We ran r2SCAN meta-GGA on Mn3Ga (space group P4mm) and found that its absorption of a small sphere in water (400 to 700 nm) is 17 μm²/μm³ and its absorption of a small sphere in water (700 to 1350 nm) is 5.3 μm²/μm³.
We ran r2SCAN+U on tetragonal NiSbO4 (space group I4_1md) and found that its absorption of a small sphere in water (400 to 700 nm) is 18 μm²/μm³ and its absorption of a small sphere in water (700 to 1350 nm) is 12 μm²/μm³.
When orthorhombic Pd3ZrSc2 (space group Cmmm) is calculated with r2SCAN meta-GGA, the absorption of a small sphere in water (400 to 700 nm) is 29 μm²/μm³ and the absorption of a small sphere in water (700 to 1350 nm) is 6.0 μm²/μm³.
We ran r2SCAN meta-GGA on CaAg2Si2 (space group P4/nmm) and found that its absorption of a small sphere in water (400 to 700 nm) is 26 μm²/μm³ and its absorption of a small sphere in water (700 to 1350 nm) is 5.1 μm²/μm³.
When SrPtAl (space group P4/nmm) is calculated with r2SCAN meta-GGA, the absorption of a small sphere in water (400 to 700 nm) is 33 μm²/μm³ and the absorption of a small sphere in water (700 to 1350 nm) is 4.4 μm²/μm³.
When orthorhombic InAg3Sr (space group Imma) is calculated with r2SCAN meta-GGA, the absorption of a small sphere in water (400 to 700 nm) is 33 μm²/μm³ and the absorption of a small sphere in water (700 to 1350 nm) is 3.1 μm²/μm³.
When monoclinic Cu3Pt4Ti2 (space group C2/m) is calculated with r2SCAN meta-GGA, the absorption of a small sphere in water (400 to 700 nm) is 9.8 μm²/μm³ and the absorption of a small sphere in water (700 to 1350 nm) is 3.5 μm²/μm³.
We ran r2SCAN meta-GGA on orthorhombic MoBa2N3 (space group Cmce) and found that its absorption of a small sphere in water (400 to 700 nm) is 9.8 μm²/μm³ and its absorption of a small sphere in water (700 to 1350 nm) is 12 μm²/μm³.
When hexagonal Zr3Hf2Sc (space group P-62m) is calculated with r2SCAN meta-GGA, the absorption of a small sphere in water (400 to 700 nm) is 12 μm²/μm³ and the absorption of a small sphere in water (700 to 1350 nm) is 4.6 μm²/μm³.
When tetragonal Cu3PdCa2Sb4 (space group P-4m2) is calculated with r2SCAN meta-GGA, the absorption of a small sphere in water (400 to 700 nm) is 17 μm²/μm³ and the absorption of a small sphere in water (700 to 1350 nm) is 8.5 μm²/μm³.
We ran r2SCAN meta-GGA on TiV3Al2C2 (space group P3m1) and found that its absorption of a small sphere in water (400 to 700 nm) is 12 μm²/μm³ and its absorption of a small sphere in water (700 to 1350 nm) is 5.6 μm²/μm³.
When orthorhombic Am2CeN3 (space group Immm) is calculated with r2SCAN meta-GGA, the absorption of a small sphere in water (400 to 700 nm) is 12 μm²/μm³ and the absorption of a small sphere in water (700 to 1350 nm) is 12 μm²/μm³.
We ran r2SCAN meta-GGA on tetragonal Zn3AuBa2Ge4 (space group P-4m2) and found that its absorption of a small sphere in water (400 to 700 nm) is 15 μm²/μm³ and its absorption of a small sphere in water (700 to 1350 nm) is 7.9 μm²/μm³.
When cubic V (vanadium metal) (space group Pm-3n) is calculated with r2SCAN meta-GGA, the absorption of a small sphere in water (400 to 700 nm) is 11 μm²/μm³ and the absorption of a small sphere in water (700 to 1350 nm) is 3.4 μm²/μm³.
When Zr2ZnGa3 (space group R-3m) is calculated with r2SCAN meta-GGA, the absorption of a small sphere in water (400 to 700 nm) is 9.9 μm²/μm³ and the absorption of a small sphere in water (700 to 1350 nm) is 4.1 μm²/μm³.
We ran r2SCAN meta-GGA on tetragonal CrInSeF2 (space group P4/mmm) and found that its absorption of a small sphere in water (400 to 700 nm) is 37 μm²/μm³ and its absorption of a small sphere in water (700 to 1350 nm) is 9.0 μm²/μm³.
When TiAu4Al (space group C2/m) is calculated with r2SCAN meta-GGA, the absorption of a small sphere in water (400 to 700 nm) is 10 μm²/μm³ and the absorption of a small sphere in water (700 to 1350 nm) is 3.4 μm²/μm³.
When AlB2-type niobium diboride is calculated with r2SCAN meta-GGA, the absorption of a small sphere in water (400 to 700 nm) is 21 μm²/μm³ and the absorption of a small sphere in water (700 to 1350 nm) is 2.9 μm²/μm³.
When rhombohedral Cu2Pd7Sr3 (space group R-3m) is calculated with r2SCAN meta-GGA, the absorption of a small sphere in water (400 to 700 nm) is 18 μm²/μm³ and the absorption of a small sphere in water (700 to 1350 nm) is 4.3 μm²/μm³.
When Ag5ZnIn (space group P4/mmm) is calculated with r2SCAN meta-GGA, the absorption of a small sphere in water (400 to 700 nm) is 27 μm²/μm³ and the absorption of a small sphere in water (700 to 1350 nm) is 0.86 μm²/μm³.
We ran r2SCAN meta-GGA on orthorhombic Co3Fe3Si2 (space group Pmmm) and found that its absorption of a small sphere in water (400 to 700 nm) is 13 μm²/μm³ and its absorption of a small sphere in water (700 to 1350 nm) is 5.2 μm²/μm³.
When PdZn3 (space group Pmmn) is calculated with r2SCAN meta-GGA, the absorption of a small sphere in water (400 to 700 nm) is 23 μm²/μm³ and the absorption of a small sphere in water (700 to 1350 nm) is 2.8 μm²/μm³.
When hexagonal Zn3Ni2La (space group P6/mmm) is calculated with r2SCAN meta-GGA, the absorption of a small sphere in water (400 to 700 nm) is 20 μm²/μm³ and the absorption of a small sphere in water (700 to 1350 nm) is 5.4 μm²/μm³.
When tetragonal AlPd2Sc (space group P4/mmm) is calculated with r2SCAN meta-GGA, the absorption of a small sphere in water (400 to 700 nm) is 27 μm²/μm³ and the absorption of a small sphere in water (700 to 1350 nm) is 5.7 μm²/μm³.